First-principles data

With r2SCAN meta-GGA, we obtain for CaY₂GaN [P4/mmm, tetragonal] a solar absorptivity of the opaque material of 56 %, a visible light transmission (VLT) through a 10 nm film of 26 %, a hyperbolic spectral bandwidth Δ(ħω) of 0.00 eV and a mean interband ε″ (800–2500 nm) of 14. With r2SCAN meta-GGA, we obtain for Ba₃CaSn₃ [Cmcm, orthorhombic] a solar absorptivity of the opaque material of 55 %, a visible light transmission (VLT) through a 10 nm film of 28 %, a hyperbolic spectral bandwidth Δ(ħω) of 0.00 eV and a mean interband ε″ (800–2500 nm) of 11. With r2SCAN+rVV10, we obtain for Hg₂SiF₅ [Cm, monoclinic] a solar absorptivity of the opaque material of 64 %, a hyperbolic spectral bandwidth Δ(ħω) of 3.26 eV and a mean interband ε″ (800–2500 nm) of 0.00. With r2SCAN meta-GGA, we obtain for Ba₂Zn₃Sb₂O₂ [I4/mmm, tetragonal] a solar absorptivity of the opaque material of 67 %, a visible light transmission (VLT) through a 10 nm film of 49 %, a hyperbolic spectral bandwidth Δ(ħω) of 0.00 eV and a mean interband ε″ (800–2500 nm) of 1.1. Calculations on telluronevskite (Bi₃TeSe₂) [P3̄m1, trigonal] with r2SCAN+rVV10 yield a solar absorptivity of the opaque material of 47 %, a visible light transmission (VLT) through a 10 nm film of 12 %, a hyperbolic spectral bandwidth Δ(ħω) of 0.00 eV and a mean interband ε″ (800–2500 nm) of 16. With r2SCAN+rVV10, we obtain for Cs₂Lu₂Sb₂S [I4/mmm, tetragonal] a solar absorptivity of the opaque material of 71 %, a visible light transmission (VLT) through a 10 nm film of 52 %, a hyperbolic spectral bandwidth Δ(ħω) of 0.00 eV and a mean interband ε″ (800–2500 nm) of 2.6. Calculations on TiFe6Ge6 [P6/mmm] with r2SCAN meta-GGA yield a solar absorptivity of the opaque material of 44 %, a visible light transmission (VLT) through a 10 nm film of 20 %, a hyperbolic spectral bandwidth Δ(ħω) of 0.00 eV and a mean interband ε″ (800–2500 nm) of 44.